formula, symmetry, case, method, remark, result
Sr5LaIn6, Cmmm, -, DFT (r2SCAN), -, occupation n_5p per In atom 2.5; normalized first moment of the occupied In 5p projected density of states about EF -1.27 eV
BaMoO3(SeO3), P21/c, "O self-interstitial (O_i), under the most favorable growth conditions for the defect", r²SCAN with HSE06 band edges, -, midgap formation energy 2.47 eV
Y2Pd4InGe3, P-4m2, -, DFT (r2SCAN), -, E_f -0.79 eV atom⁻¹
kyanite (Al2SiO5), -, "B dopant on a Si site (B_Si), Wyckoff 2i, at 0.21 0.7 0.07 in direct coordinates", hybrid DFT (HSE06), further charges may be stable, emission FWHM at room temperature for electron capture in charge state 0 0.96 eV
Sr2ScVO6, Fm-3m, -, DFT (r2SCAN), -, C11 319 GPa; C12 98.3 GPa; C44 96.9 GPa
Fe3NiN, Pm-3m, -, DFT (r2SCAN), -, interband ε2 at 0.5 eV 53; interband ε2 at 0.75 eV 33; interband ε2 at 1 eV 27; interband ε2 at 1.25 eV 20; interband ε2 at 1.5 eV 20; interband ε2 at 2 eV 15
YBi2, I4/mcm, -, r²SCAN+rVV10, -, interband ε2 at 3 eV 16; interband ε2 at 5 eV 8.4
AlSiCN, P3m1, -, DFT (r2SCAN), -, K/μ 1.38; longitudinal wave speed cL 11.5 km s⁻¹; transverse wave speed cT 6.97 km s⁻¹; mean sound speed 7.70 km s⁻¹; Debye temperature (ΘD) 1050 K; minimum lattice thermal conductivity 3.0 W m⁻¹ K⁻¹
FePtCl6·6H2O, P-1, -, r²SCAN+U+rVV10, -, opposite-spin valence band edge below the VBM 1.50 eV; opposite-spin conduction band edge above the CBM 0.00 eV
Bi(HSeO3)(SeO3), Cmc21, -, r²SCAN+rVV10, -, electric field gradient Vzz at Bi -40.9 ×10²¹ V/m²; Bi quadrupolar asymmetry parameter ηQ 0.13; unsigned quadrupole coupling constant (QCC) of Bi 417 MHz; highest nuclear quadrupole resonance frequency of bismuth 69.4 MHz; electric field gradient Vzz at H 4.10 ×10²¹ V/m²; H quadrupolar asymmetry parameter ηQ 0.11
YRh4Zn8, I4/mmm, -, DFT (r2SCAN), -, electric field gradient Vzz at Y 5.81 ×10²¹ V/m²; Y quadrupolar asymmetry parameter ηQ 0.00; electric field gradient Vzz at Rh -11.1 ×10²¹ V/m²; Rh quadrupolar asymmetry parameter ηQ 0.20
KInCl2F2, P4/mmm, -, hybrid DFT (HSE06), -, calculated energy gap 4.77 eV